compound & space group & functional & remark & result \\
\hline
HgCd4Se5 & R3m & HSE06 + SOC & - & intrinsic Seebeck coefficient at 600 K with DOS scattering -720 μV K⁻¹; intrinsic Seebeck coefficient at 900 K with DOS scattering -477 μV K⁻¹ \\
SiTe2 & I-42d & HSE06 + SOC & - & intrinsic Seebeck coefficient at 900 K with DOS scattering 18 μV K⁻¹ \\
c-Zr₃N₄ & - & r²SCAN + SOC & The undoped crystal's own electrons and holes change the coefficient by 10 μV/K or more up to 10¹⁸ per cm³ at 900 K, and the second set's often at heavier doping and lower temperature too. Those values hang on the gap, and on giving electrons and holes the same relaxation time. r2SCAN usually makes a gap too narrow. HSE06 gives these bands a gap of 1.53 eV & intrinsic Seebeck coefficient at 600 K with DOS scattering -661 μV K⁻¹; intrinsic Seebeck coefficient at 900 K with DOS scattering -467 μV K⁻¹ \\
YAgMgTe₃ & #11 & r²SCAN + SOC & The undoped crystal's own electrons and holes change the coefficient by 10 μV/K or more up to 10¹⁸ per cm³ at 600 K and up to 10¹⁹ at 900 K, and the second set's often at heavier doping and lower temperature too. Those values, of which some even have their sign reversed, hang on the gap, and on giving electrons and holes the same relaxation time. r2SCAN usually makes a gap too narrow. HSE06 gives these bands a gap of 0.89 eV & intrinsic Seebeck coefficient at 600 K with DOS scattering -297 μV K⁻¹; intrinsic Seebeck coefficient at 900 K with DOS scattering -296 μV K⁻¹ \\
ordered CdTe₀.₅S₀.₅ & #115 & r²SCAN + SOC & The undoped crystal's own electrons and holes change the coefficient by 10 μV/K or more up to 10¹⁸ per cm³ at 900 K, and the second set's often at heavier doping and lower temperature too. Those values hang on the gap, and on giving electrons and holes the same relaxation time. r2SCAN usually makes a gap too narrow. HSE06 gives these bands a gap of 1.15 eV & intrinsic Seebeck coefficient at 600 K with DOS scattering -650 μV K⁻¹; intrinsic Seebeck coefficient at 900 K with DOS scattering -439 μV K⁻¹ \\
La2CuS4 & P21/c & r²SCAN + SOC & - & intrinsic Seebeck coefficient at 900 K with DOS scattering 508 μV K⁻¹ \\
BaIn₂P₂ & #11 & r²SCAN + SOC & The undoped crystal's own electrons and holes change the coefficient by 10 μV/K or more up to 10¹⁹ per cm³ at 900 K, and the second set's often at heavier doping and lower temperature too. Those values hang on the gap, and on giving electrons and holes the same relaxation time. r2SCAN usually makes a gap too narrow. HSE06 gives these bands a gap of 0.96 eV & intrinsic Seebeck coefficient at 600 K with DOS scattering -458 μV K⁻¹; intrinsic Seebeck coefficient at 900 K with DOS scattering -317 μV K⁻¹ \\
β-AgVO3 & Cm & r²SCAN + SOC & The holes are so heavy that they may hop rather than move in bands, which the calculation assumes & intrinsic Seebeck coefficient at 900 K with DOS scattering -366 μV K⁻¹ \\